{"compound": "Hf2Co2SbAs", "space_group": "#122", "method": "HSE06", "theoretical E_gap [eV]": 1.59}
{"compound": "In5Al2Sb7", "space_group": "#160", "method": "LAK", "theoretical E_gap [eV]": 0.72}